DFT results

Formula, Symmetry, Case, Functional, Result
CdTl3, Pm-3m, -, r2SCAN, crystallographic density D_x 10.68 g/cm^3; energy above the convex hull of competing phases 62 meV/atom; cohesive energy (E_coh) 1.76 eV atom⁻¹; electronic density of states at the Fermi level N(E_F) 0.53 per eV per atom
ZrHfS₃Te, -, "neutral antisite S on the Te sublattice (STe) in a sheet, 36-atom simulation cell", PBEsol, computed HOMO-LUMO gap 0.000 eV; computed largest spacing between adjacent energy levels near the Fermi level 0.214 eV